Sc3Hf4Ge6Te (Pmmn)
functional: r²SCAN+rVV10
net moment: 0.00 μB/formula unit

BaPb(CO₃)₂ (Pm, no. 6)
functional: r²SCAN+rVV10
net moment: 0.00 μB/formula unit

WTe₃O₁₂ (P-1, no. 2)
functional: r²SCANh
net moment: 0.00 μB/formula unit

Cs₂LiAlH₆ (Fm-3m, no. 225)
functional: r²SCAN+rVV10
net moment: 0.00 μB/formula unit

AmIF (P4/nmm)
functional: r²SCAN+rVV10
net moment: 0.00 μB/formula unit

Ba₂Fe₂Ge₂N (C2/m, no. 12)
functional: r²SCAN
net moment: 0.00 μB/formula unit

TiBN₂ (C2/c, no. 15)
functional: r²SCAN
remark: the magnetic order is undecided
net moment: 0.94 μB/formula unit

FeCoPd2 (Pmmm)
functional: LDA
remark: another spin order may be lower
net moment: 5.48 μB/formula unit

BiB3O6 (Pca21)
functional: r²SCAN
net moment: 0.00 μB/formula unit

NiRh₂ (Pmmm, no. 47)
functional: r²SCAN
net moment: 0.00 μB/formula unit

RaPd₂P₂ (P4/mmm, no. 123)
functional: r²SCAN
net moment: 0.00 μB/formula unit

NiFe (I4₁/amd, no. 141)
functional: r²SCAN
net moment: 3.69 μB/formula unit

LiCaP (P4/nmm)
functional: LAK
net moment: 0.00 μB/formula unit

CaYAlGeO6 (Pc)
functional: HSE06
net moment: 0.00 μB/formula unit

Lu₂Mn₃Si (R-3m, no. 166)
functional: r²SCAN
net moment: 0.00 μB/formula unit

AcPtIn₂ (Cmcm, no. 63)
functional: r²SCAN
net moment: 0.00 μB/formula unit

Ti4Fe4H (I4/mmm)
functional: r²SCAN
net moment: 2.66 μB/formula unit

Rb₂TiBr₄F₂ (I4/mmm, no. 139)
functional: r²SCAN+rVV10
net moment: 0.00 μB/formula unit

NaIrCdH₆ (F-43m, no. 216)
functional: r²SCAN
net moment: 0.00 μB/formula unit

NbVO₅ (Cm, no. 8)
functional: r²SCAN+rVV10
net moment: 0.00 μB/formula unit

LaMnHfO₅ (P2₁/c, no. 14)
functional: r²SCAN+U
net moment: 0.00 μB/formula unit

Rb₂HgO₂ (I4/mmm, no. 139)
functional: r²SCAN
net moment: 0.00 μB/formula unit

Rb₃Pt₂Hg₇ (I4/mmm, no. 139)
functional: r²SCAN+rVV10
net moment: 0.00 μB/formula unit

BaCoInO4 (P1)
functional: r²SCAN+U
remark: the magnetic order is undecided
net moment: 1.3 μB/formula unit